First-principles data

Calculations on cubic BaFeO3 (Pm-3m) with r²SCAN+rVV10 yield a net magnetic moment of 3.98 μB/formula unit.

Calculations on KCd(CO3)F (P-6c2) with HSE06 yield a net magnetic moment of 0.00 μB/formula unit.

Calculations on ZrPd (Cmcm) with PBEsol yield a net magnetic moment of 0.00 μB/formula unit.

With r²SCAN+rVV10, we obtain for Ba4Pt3Si16P4 (P-43n) a net magnetic moment of 0.00 μB/formula unit.

Calculations on Ba3BiO6 (P21/c) with r2SCAN yield a net magnetic moment of 1.0 μB/formula unit.

Calculations on Li2CaB6Te2 (Cm) with r²SCAN+rVV10 yield a net magnetic moment of 0.00 μB/formula unit.

With r2SCAN, we obtain for Mg$_2$ZrCu (P4/nmm) a net magnetic moment of 0.00 μB/formula unit.

Calculations on Co2PdPtNi5 (Cm) with PBEsol (remark: another spin order may be lower) yield a net magnetic moment of 7.63 μB/formula unit.

Calculations on VWO$_5$ (Cm) with GAM (remark: another spin order may be lower) yield a net magnetic moment of 0.99 μB/formula unit.

Calculations on β-SO3 (P21/c) with optB86b-vdW yield a net magnetic moment of 0.00 μB/formula unit.

Calculations on ilmenite sodium antimonate (R$\bar{3}$) with r2SCAN yield a net magnetic moment of 0.00 μB/formula unit.

With HSE06, we obtain for orthorhombic chromium vanadate (Cmcm) a net magnetic moment of 0.00 μB/formula unit.

Calculations on TiAgAu (I4mm) with PBEsol+SOC yield a net magnetic moment of 0.36 μB/formula unit.

With r²SCAN+rVV10, we obtain for Co$_3$RhSe$_8$ (C2/m) a net magnetic moment of 0.00 μB/formula unit.

Calculations on VPtSi (F$\bar{4}$3m) with PBEsol (remark: another spin order may be lower) yield a net magnetic moment of 1.00 μB/formula unit.

With r2SCAN, we obtain for YGeO$_3$ (P2$_1$/c) a net magnetic moment of 0.00 μB/formula unit.